We ran DFT (r2SCAN) on Rb2Li2ZnCdSe4 [C222] (on the lattice of Rb2Li2MgZnSe4) and found that its wavenumber of the lowest-lying optical phonon at the Brillouin zone centre (negative if imaginary) is 55.60 cm⁻¹, its average ε∞ is 4.642 and its mean long-wavelength refractive index is 2.155.

When MgNiIn4 [I4/mcm] is calculated with DFT (r2SCAN), the compression modulus is 63 GPa.